Simulation summary

HSEsol gives BaCuScS3 [No. 63] a net moment per formula unit of 0.00 μB.

r²SCAN predicts that Cr2Ni9Zn [No. 123] has a net moment per formula unit of 2.67 μB.

r²SCAN gives TiAu6 [No. 11] a net moment per formula unit of 0.00 μB.

SCAN gives Ba4Zn4Ge19 [R3c] a net moment per formula unit of 0.00 μB.

PBEsol gives ZrTi2Co6Sn3 [Immm] (remark: another spin order may be lower) a net moment per formula unit of 5.98 μB.

r2SCAN+rVV10 predicts that Zn2Al3Sb3Te2 [No. 5] has a net moment per formula unit of 0.00 μB.

r2SCAN+D4 predicts that GeSb4Se4 [No. 164] has a net moment per formula unit of 0.00 μB.

HSE06+D3 predicts that CsRbLiGaAs2 [No. 57] has a net moment per formula unit of 0.00 μB.

RPBE gives Cu2NiSn [No. 225] a net moment per formula unit of 0.00 μB.

r2SCAN+rVV10 predicts that K5NaO2Br2 [Amm2] has a net moment per formula unit of 0.00 μB.

PBE gives LiIrSn2 [Fm-3m] a net moment per formula unit of 0.00 μB.

r2SCAN+rVV10 gives Nb2VGa2 [P4/mbm] (remark: the magnetic order is undecided) a net moment per formula unit of 0.27 μB.